DFT results

Ta₃WRu₂ [#74] by DFT (r2SCAN) => bare Drude plasma energy 3.55 eV, smallest principal value of unscreened ħω_p 3.09 eV, lowest-energy plasmon 15.93 eV, solar absorptance of an opaque sample 40 %, visible light transmittance of a 10 nm film 13 %, hyperbolic spectral bandwidth Δ(ħω) 0.00 eV
ErZnGa [#186] by DFT (r2SCAN) => bare Drude plasma energy 2.63 eV, smallest principal value of unscreened ħω_p 1.62 eV, lowest-energy plasmon 14.21 eV, plasmonic quality factor −ε1/ε2 at 633 nm 0.31, solar absorptance of an opaque sample 44 %, visible light transmittance of a 10 nm film 24 %
IrAl₆Si₂ [#189] by DFT (r2SCAN) => bare Drude plasma energy 5.24 eV, smallest principal value of unscreened ħω_p 4.26 eV, lowest-energy plasmon 18.19 eV, solar absorptance of an opaque sample 38 %, visible light transmittance of a 10 nm film 9 %, hyperbolic spectral bandwidth Δ(ħω) 0.00 eV
SrAgAl [#14] by DFT (r2SCAN) => bare Drude plasma energy 2.94 eV, smallest principal value of unscreened ħω_p 2.43 eV, lowest-energy plasmon 9.91 eV, plasmonic quality factor −ε1/ε2 at 633 nm 0.75, solar absorptance of an opaque sample 37 %, visible light transmittance of a 10 nm film 36 %
Mg₂Au₃In [#123] by DFT (r2SCAN) => bare Drude plasma energy 7.48 eV, smallest principal value of unscreened ħω_p 6.95 eV, plasmonic quality factor −ε1/ε2 at 633 nm 1.9, solar absorptance of an opaque sample 16 %, visible light transmittance of a 10 nm film 21 %, hyperbolic spectral bandwidth Δ(ħω) 0.00 eV
Heusler LiPd₂Ge [#225] by DFT (r2SCAN) => bare Drude plasma energy 7.23 eV, lowest-energy plasmon 14.68 eV, plasmonic quality factor −ε1/ε2 at 633 nm 1.3, solar absorptance of an opaque sample 29 %, visible light transmittance of a 10 nm film 56 %, mean interband ε″ (800–2500 nm) 13
La₃Rh₇Sn₂ [#166] by DFT (r2SCAN) => bare Drude plasma energy 2.58 eV, smallest principal value of unscreened ħω_p 2.40 eV, lowest-energy plasmon 10.75 eV, plasmonic quality factor −ε1/ε2 at 633 nm 0.19, solar absorptance of an opaque sample 38 %, visible light transmittance of a 10 nm film 21 %
Y₂MgCu₃Ga₄ [#115] by DFT (r2SCAN) => bare Drude plasma energy 5.53 eV, smallest principal value of unscreened ħω_p 4.71 eV, lowest-energy plasmon 13.89 eV, plasmonic quality factor −ε1/ε2 at 633 nm 0.21, solar absorptance of an opaque sample 36 %, visible light transmittance of a 10 nm film 31 %
Ti6MnAs2 [P-62m] by DFT (r2SCAN) => bare Drude plasma energy 2.49 eV, smallest principal value of unscreened ħω_p 1.69 eV, lowest-energy plasmon 18.43 eV, plasmonic quality factor −ε1/ε2 at 633 nm 0.11, solar absorptance of an opaque sample 42 %, visible light transmittance of a 10 nm film 24 %
SrMg₅Si₂ [#71] by DFT (r2SCAN) => bare Drude plasma energy 2.49 eV, smallest principal value of unscreened ħω_p 2.19 eV, lowest-energy plasmon 12.16 eV, solar absorptance of an opaque sample 47 %, visible light transmittance of a 10 nm film 16 %, hyperbolic spectral bandwidth Δ(ħω) 0.00 eV
Zr2AuGa3 [Fmmm] by DFT (r2SCAN) => bare Drude plasma energy 2.82 eV, smallest principal value of unscreened ħω_p 1.98 eV, lowest-energy plasmon 15.00 eV, solar absorptance of an opaque sample 46 %, visible light transmittance of a 10 nm film 21 %, hyperbolic spectral bandwidth Δ(ħω) 0.00 eV
ScHfFeIr [F-43m] by DFT (r2SCAN) => bare Drude plasma energy 3.71 eV, lowest-energy plasmon 13.32 eV, solar absorptance of an opaque sample 47 %, visible light transmittance of a 10 nm film 24 %, mean interband ε″ (800–2500 nm) 31